Calculated properties

hexagonal MoS<sub>4</sub>Se<sub>2</sub>W<sub>2</sub> in P-6m2 by r2SCAN+rVV10 and r2SCAN -> hole Fröhlich coupling constant 0.017, E<sub>b</sub> (hole polaron) 0.63 meV, hole polaron effective mass 0.82 mₑ
tetragonal ordered Sn<sub>0.5</sub>Ge<sub>0.5</sub>Se<sub>2</sub> in P-42c by r2SCAN+rVV10 -> elastic stiffness constant C<sub>11</sub> 42.3 GPa, elastic stiffness constant C<sub>12</sub> 8.6 GPa, elastic stiffness constant C<sub>13</sub> 28.0 GPa, elastic stiffness constant C<sub>33</sub> 39.8 GPa, elastic stiffness constant C<sub>44</sub> 24.9 GPa, elastic stiffness constant C<sub>66</sub> 8.2 GPa
Mg2PN3 in Cmc21, N vacancy, site 8b at 0.14 0.2 0.55 by r2SCAN with HSE06 band edges (remark: further charges may be stable) -> ZPL energy for hole capture by the 0 charge state 3.29 eV, E<sub>rel</sub> (h⁺ capture at q = 0) 0.92 eV, mean phonon energy of the q → q + 1 hole-capture transition with q = 0 64 meV, lower limit on the Huang–Rhys factor for hole capture by a center of charge 0 14.4, classical activation barrier to radiationless hole capture at a centre of charge 0 1.53 eV, emission peak energy for radiative hole capture in charge state 0 2.37 eV
orthorhombic PdTiZn in Ama2 by r²SCAN -> mean Bader effective charge Q<sub>B</sub> of Ti 1.32 e, mean Bader effective charge Q<sub>B</sub> of Pd -1.07 e, mean Bader effective charge Q<sub>B</sub> of Zn -0.25 e
tetragonal platinum(II) sulfide in P4<sub>2</sub>/mmc, under biaxial strain of +0.75% in the (001) plane by GFN1-xTB (tight binding) (remark: doubtful: it relaxed to a cell whose proportions differ from the given one's by over 8%) -> lowest zone-center optical phonon frequency (negative if imaginary) 76.30 1/cm
cubic CuGaPt<sub>6</sub> in Fm-3m by r²SCAN -> Re ε<sub>r</sub> at 633 nm wavelength -3.4, imaginary dielectric function ε<sub>2</sub>(633 nm) 26
blue gold (AuIn<sub>2</sub>) by rev-vdW-DF2 -> P-wave velocity 2.91 km/s, shear-wave speed 1.36 km/s, Debye temperature (Θ<sub>D</sub>) 157 K; vs experiment: Debye temperature = 187 K (CaF2 type, calorimetric, extrapolated to 0 K)
orthorhombic O<sub>4</sub>WZr in Cmmm by MS2 (remark: doubtful: it includes the strain energy of another functional's geometry) -> ΔH<sub>f</sub> -2.5 eV per atom